formula & space group & functional & result \\
\hline
Cl6 Cu1 Li1 Mn1 & P4$_{2}$nm & HSE06 & sizes of the largest moments within atomic spheres (Mn) 3.74 μB; sizes of the largest moments within atomic spheres (Cu) 0.66 μB \\
ordered TaTe$_{1.5}$S$_{0.5}$ & P$\bar{6}$m2 & HSE06 & sizes of the largest moments within atomic spheres (Ta) 0.41 μB \\